Calculated properties

When C22H24O16Sm2 [P-1, No. 2] is calculated with r2SCAN+rVV10, the hole density-of-states effective mass is 9.2 m₀, the effective density of states in the valence band at room temperature is 7e+20 per cm³ and the energy separation ΔE to the next valence band is 0.01 eV.
We ran r2SCAN+rVV10 on AgAuCl2 [C2/m] and found that its hole density-of-states effective mass is 1.4 m₀, its effective density of states in the valence band at room temperature is 4.1e+19 per cm³ and its energy separation ΔE to the next valence band is 0.29 eV.
When As2TeSeI2 [Pm, No. 6] is calculated with r2SCAN+rVV10, the hole density-of-states effective mass is 3.8 m₀, the effective density of states in the valence band at room temperature is 1.9e+20 per cm³ and the energy separation ΔE to the next valence band is 0.27 eV.
When TlHgBr2F [P21/m, No. 11] is calculated with r2SCAN+rVV10, the hole density-of-states effective mass is 2.8 m₀, the effective density of states in the valence band at room temperature is 1.2e+20 per cm³ and the energy separation ΔE to the next valence band is 0.14 eV.
We ran r2SCAN+U+rVV10 on BaNiCl5 [Immm, No. 71] and found that its hole density-of-states effective mass is 3.5 m₀, its effective density of states in the valence band at room temperature is 1.7e+20 per cm³ and its separation of the two highest valence bands in the VBM spin channel is 0.04 eV.